| crystal | symmetry | case | functional | remark | result |
|---|---|---|---|---|---|
| wolframite-type scandium tantalate | P2/c | interstitial Ta | HSE06 hybrid DFT | further charges may be stable | (−2/−3) defect level above the top of the valence band 5.37 eV; (−2/−3) defect level below the bottom of the conduction band 0.45 eV |
| Cu2HgSnSeS3 | Cm | La at the Hg position | HSE06 hybrid DFT | - | (+1/0) defect level above the top of the valence band 0.62 eV; (+1/0) defect level below the bottom of the conduction band 0.00 eV |
| CaMg2Bi2 | P-3m1 | Al at the Mg position | DD-RSH-CAM | further charges may be stable | (+1/−1) defect level above the top of the valence band 0.93 eV; (+1/−1) defect level below the bottom of the conduction band 0.27 eV |
| Bi4V2O11 | P-1 | interstitial O | HSE06 hybrid DFT | - | (+1/0) defect level above the top of the valence band 0.92 eV; (+1/0) defect level below the bottom of the conduction band 2.38 eV; (0/−2) defect level above the top of the valence band 1.16 eV; (0/−2) defect level below the bottom of the conduction band 2.15 eV |